DFT results

With r²SCAN, we obtain for rhombohedral LiCu$_{4}$FeO$_{8}$ (lithium copper iron oxide) (No. 160) a density of 5.37 g/cm³, an energy above competing phases of 22 meV/atom and a cohesive energy of 4.17 eV/atom.

With r2SCAN+rVV10, we obtain for orthorhombic CsNbSe$_{2}$S (No. 36) a density of 4.67 g/cm³ and a cohesive energy of 4.42 eV/atom.

Calculations on cubic VF$_{3}$ (vanadium fluoride) (No. 227) with r2SCAN+U yield a density of 2.57 g/cm³ and an energy above competing phases of 15 meV/atom. When VF3 (R-3c) is measured, the density is 3.36 g/cm³ (292 K, pycnometer).

With r²SCAN, we obtain for CsKTeI4 (P-1) a density of 3.76 g/cm³ and a cohesive energy of 2.31 eV/atom.

Calculations on cubic HgTe (mercury telluride) (No. 220) with r²SCAN yield a density of 7.94 g/cm³, an energy above competing phases of 94 meV/atom, a cohesive energy of 1.47 eV/atom and a states at Fermi level of 0.01 per eV per atom. As measured, HgTe (F-43m) has a density of 8.17 g/cm³ and a cohesive energy of 1.64 eV per atom.

Calculations on orthorhombic U$_{3}$O$_{8}$ (uranium oxide) (No. 63) with r2SCAN+U yield a density of 8.23 g/cm³ and an energy above competing phases of -12 meV/atom. When U3O8 (Cmcm) is measured, the density is 8.38 g/cm³ (β, orthorhombic).

With r2SCAN+U, we obtain for orthorhombic Cs$_{2}$NiFeO$_{4}$ (cesium nickel iron oxide) (No. 17) a density of 5.10 g/cm³ and an energy above competing phases of 35 meV/atom.

Calculations on orthorhombic BOF (No. 31) with r2SCAN+D4 yield a density of 2.91 g/cm³ and an energy above competing phases of 34 meV/atom.

With r2SCAN+rVV10, we obtain for orthorhombic Ce$_{4}$BiO$_{4}$Cl (No. 65) a density of 6.94 g/cm³, an energy above competing phases of 14 meV/atom and a cohesive energy of 6.37 eV/atom.

With r2SCAN+U, we obtain for orthorhombic Na$_{3}$VO$_{4}$ (sodium vanadium oxide) (No. 31) (no spin) a density of 2.60 g/cm³. In experiments on Na3VO4 (cubic), the density is 2.722 g/cm³.

With GGA-PBE, we obtain for orthorhombic intermetallic Zr$_{2}$ZnGa$_{7}$ (No. 47) a density of 6.82 g/cm³, an energy above competing phases of 35 meV/atom, a cohesive energy of 3.55 eV/atom and a states at Fermi level of 0.34 per eV per atom.

Calculations on monoclinic GdBO$_{3}$ (No. 14) with r²SCAN yield a density of 5.91 g/cm³, an energy above competing phases of 32 meV/atom and a cohesive energy of 7.02 eV/atom.

Calculations on orthorhombic CsSrI$_{3}$ (cesium strontium iodide) (No. 63) with rev-vdW-DF2 yield a density of 4.29 g/cm³ and an energy above competing phases of 0 meV/atom. Measurements on CsSrI3 (Cmcm) find a density of 4.25 g/cm³ (single crystal, Eu-doped).

With r²SCAN, we obtain for orthorhombic intermetallic MgTaNb (No. 67) a density of 8.71 g/cm³, a cohesive energy of 5.30 eV/atom and a states at Fermi level of 0.84 per eV per atom.

Calculations on trigonal Na$_{3}$CoAl$_{2}$O$_{6}$ (sodium cobalt aluminum oxide) (No. 164) with r2SCAN+U yield a density of 4.11 g/cm³ and an energy above competing phases of 19 meV/atom.

With r²SCAN, we obtain for tetragonal NaCuPd$_{2}$O$_{4}$ (sodium copper palladium oxide) (No. 131) a density of 6.95 g/cm³, an energy above competing phases of -18 meV/atom, a cohesive energy of 4.00 eV/atom and a states at Fermi level of 0.12 per eV per atom.